DFT results

formula, symmetry, method, result
Co2 K1 P2, I4/mmm, r2SCAN, unit cell volume (Z = 2) 174.5 Å³
Cl3 K1 V1, Pnma, r²SCAN+U+rVV10, cell volume (20 atoms) 487.6 Å³; volume per atom 24.38 Å³
Be6 C4 Si1, P-4m2, r2SCAN, conventional cell volume (Z = 1) 81.07 Å³
Li2Ca6Mg3ZrS12, C2, r²SCAN+rVV10, conventional cell volume (48 atoms) 1056 Å³